learned potential, on a structure that it relaxed and DFT didn't run on Cr3GeC (Cmcm), (130) surface finished: ΔE_C* (MLFF energy and relaxation, not DFT-relaxed) = 1.55 eV